{"compound": "monoclinic InSe", "space_group": "C2/m", "method": "PBE+D3", "remark": "doubtful: it relaxed to a cell whose proportions differ from the given one's by over 8%", "unit cell volume [Å³]": 223.8, "number of atoms in the cell": 8}
{"compound": "orthorhombic Al6 Rb7 Si6", "space_group": "Fmmm, no. 69", "method": "DFT (PBEsol)", "cell volume V [Å³]": 3056, "number of atoms in the cell": 76}
{"compound": "orthorhombic Hf1 N4 Ta1 Ti2", "space_group": "Cmmm, no. 65", "method": "DFT-LDA", "volume of the conventional unit cell [Å³]": 160.0, "number of formula units Z": 2}
{"compound": "Sc4Hf6Ni9", "space_group": "P-1", "method": "DFT (r2SCAN)", "unit-cell volume [Å³]": 311.8, "number of formula units Z": 1}
{"compound": "trigonal Cu2 K1 Lu1 Sb2", "space_group": "P-3m1, no. 164", "method": "r2SCAN+rVV10", "unit cell volume [Å³]": 147.1, "number of formula units Z": 1}
{"compound": "rhombohedral In3 Pb2 Sb3 Sn1", "space_group": "R3, no. 146", "method": "MACE-MPA-0 (machine-learned potential)", "unit cell volume (hexagonal axes, 27 atoms) [Å³]": 850.9}
{"compound": "triclinic As2 Pt1 Si3", "space_group": "P1, no. 1", "method": "DFT (r2SCAN)", "cell volume (Z = 2) [Å³]": 223.2}
{"compound": "monoclinic Be2 F1 O4 P1", "space_group": "P2_1, no. 4", "method": "DFT (r2SCAN)", "unit cell volume (Z = 2) [Å³]": 165.4, "volume per atom [Å³]": 10.34}
{"compound": "tetragonal Ag1 Ca1 Cl4", "space_group": "I4/mcm, no. 140", "method": "DFT (r2SCAN)", "cell volume V [Å³]": 584.3, "number of atoms in the cell": 24}
{"compound": "monoclinic ordered Ba0.2Sr0.8O", "space_group": "C2/m, no. 12", "method": "rigid-ion Morse (force field)", "volume of the conventional unit cell (20 atoms) [Å³]": 354.8}
{"compound": "monoclinic Ba1 C2 Mg1 N4", "space_group": "P2/m, no. 10", "method": "TM", "conventional cell volume (Z = 1) [Å³]": 114.6}
{"compound": "monoclinic As1 K1 O5 Tc1", "space_group": "C2/c, no. 15", "method": "DFT (r2SCAN)", "volume of the conventional unit cell [Å³]": 425.0, "number of atoms in the cell": 32, "volume per atom [Å³]": 13.28}